monoclinic samarium molybdate by HSE (remark: 4f levels left out) => calculated least direct gap 4.81 eV
CuGaOS (110) (P21/c, no. 14), 8.9 Å film by optB86b-vdW => surface ionization energy 5.35 eV
Ca2In2S5 (P-3m1), at 600 K by r2SCAN+rVV10 => median speed (heat carriers along the best direction) 1.8 km/s, median lifetime (heat carriers along the best direction) 7.5 ps
nickel hydride (Fm-3m, no. 225) by r²SCAN => states at the Fermi level 0.37 per eV per atom